DFT results

Within SevenNet-0 (machine-learned potential), Co3PtSiGe (space group Pm, monoclinic) is found to have a conventional cell volume of 148.4 Å³, a number of atoms in the cell of 12 and a volume per atom of 12.37 Å³.
Within r2SCAN+rVV10, TlOCl (space group P4/nmm, tetragonal) is found to have a conventional cell volume of 101.5 Å³ and a number of formula units Z of 2.
Within DFT (r2SCAN), PbTa7O19 (space group P-6c2) is found to have a conventional cell volume of 676.1 Å³ and a number of atoms in the cell of 54.
Within DFT (PBEsol), YAu5 (space group F-43m, cubic) is found to have a conventional cell volume of 453.9 Å³ and a number of formula units Z of 4.